Simulation summary

trirutile Ta₂VO₆ / r2SCAN+U / percent a-axis strain at 1% volumetric strain: 0.37 / percent c-axis strain at 1% volumetric strain: 0.27
Y₆IrO₁₂ (No. 148) / r2SCAN meta-GGA / percent a-axis strain at 1% volumetric strain: 0.33 / percent c-axis strain at 1% volumetric strain: 0.35
Ba₂Sn₃O₈ (No. 12) / r2SCAN meta-GGA / percent a-axis strain at 1% volumetric strain: 0.50 / Δb/b (%) per 1% ΔV/V: 0.30 / percent c-axis strain at 1% volumetric strain: 0.22
K2(HCO3)F·H2O (P21/m) / r2SCAN meta-GGA / percent a-axis strain at 1% volumetric strain: 0.19 / Δb/b (%) per 1% ΔV/V: 0.52 / percent c-axis strain at 1% volumetric strain: 0.25